Computed values

- cubic AlCoIrTi (space group F4̄3m): r2SCAN meta-GGA unit-cell volume (Z = 4) 215.1 Å³, volume per atom 13.44 Å³
- Ga8P7As (space group Fmm2): MACE-MPA-0+D3(BJ) (machine-learned potential) unit cell volume 1315 Å³, number of formula units Z 4
- TaVP2O10 (space group P4mm): DFT (PBEsol) unit cell volume 162.5 Å³, number of formula units Z 1
- orthorhombic SnNiPt₃Pd₃ (space group Amm2): r2SCAN meta-GGA volume of the conventional unit cell (16 atoms) 242.3 Å³
- tetragonal Ni₂BeSi (space group P4/mmm): DFT-LDA unit-cell volume 38.30 Å³, number of atoms in the cell 4
- ScIn2AlO6 (space group R3): DFT (PBEsol) unit-cell volume (hexagonal axes) 338.8 Å³, number of formula units Z 3
- orthorhombic CdThSe₃ (space group Cmcm): DFT (PBEsol) cell volume (20 atoms) 500.3 Å³
- trigonal Co₃Mo₂Nb₂ (space group P3m1): HISS volume of the conventional unit cell (Z = 1) 94.44 Å³, volume per atom 13.49 Å³
- hexagonal Bi₂TlAu₃ (space group P6̄m2): r2SCAN meta-GGA cell volume (Z = 1) 156.4 Å³
- orthorhombic W₁₄TiHf (space group Cmmm): r2SCAN meta-GGA unit cell volume 515.5 Å³, number of formula units Z 2
- hexagonal Zr₆Pb₃N₄ (space group P6₃/mmc): r2SCAN meta-GGA cell volume V (Z = 2) 452.9 Å³, volume per atom 17.42 Å³
- rhombohedral Ti₃NiCu₂S₈ (space group R3̄m): DFT (PBE) unit cell volume (hexagonal axes) 740.9 Å³, number of formula units Z 3, volume per atom 17.64 Å³
- monoclinic Ti₄Mg₄SrBaO₁₄ (space group Cm): rigid-ion Morse (force field) volume of the unit cell 567.7 Å³, number of formula units Z 2
- orthorhombic Al₃Ga₅Sr₂ (space group Ibam): r2SCAN meta-GGA volume of the unit cell 850.8 Å³, number of formula units Z 4, volume per atom 21.27 Å³
- MoGe (space group P213): r2SCAN meta-GGA unit cell volume 123.0 Å³, number of atoms in the cell 8, volume per atom 15.37 Å³
- rhombohedral Ce₃NaRb₃Se₈ (space group R3̄m): r2SCAN+rVV10 cell volume V (hexagonal axes) 1477 Å³, number of formula units Z 3